Simulation summary

compound & space group & method & remark & total spin moment per formula unit [μB] \\
\hline
Tl3Cl5 & P-42m & r²SCAN+rVV10 & - & 0.00 \\
Nb-Co-Ir-Ni compound Nb$_{2}$CoIrNi$_{8}$ & P$\bar{4}$m2, No. 115 & GGA-PBEsol & another spin order may be lower & 2.88 \\
α-zirconium nitride chloride & Pmmn, No. 59 & r²SCAN+rVV10 & - & 0.00 \\
Cs-Bi compound Cs$_{5}$Bi$_{2}$ & Ibam, No. 72 & r²SCAN & - & 1.00 \\